Calculated properties

When WO3 (Cc) is calculated with r²SCAN, the cell volume V is 540.5 Å³ and the number of atoms in the cell is 32. When LaLi2KF6 (Fm-3m) is calculated with HSE06, the cell volume V is 443.6 Å³, the number of formula units Z is 4 and the volume per atom is 11.09 Å³. When PaBiNa2O6 (R3) is calculated with r²SCAN, the cell volume V (hexagonal axes) is 420.6 Å³ and the number of atoms in the cell is 30. We ran rigid-ion Morse (force field) on rhombohedral TiBaO3 (remark: doubtful) and found that its cell volume V (hexagonal axes, 15 atoms) is 192.3 Å³. We ran PET-OMAD-S (machine-learned potential) on PbF2 (P42/mnm) and found that its cell volume V (Z = 2) is 122.5 Å³. We ran PBEsol on BaSrHfZrO6 (P4/nmm) and found that its cell volume V is 284.7 Å³ and its number of atoms in the cell is 20. We ran r2SCAN+rVV10 on KCmGeS4 (P21) and found that its cell volume V (14 atoms) is 354.9 Å³ and its volume per atom is 25.35 Å³. We ran r²SCAN on HfZr4CN4 (R3m) and found that its cell volume V (hexagonal axes) is 365.2 Å³ and its number of atoms in the cell is 30.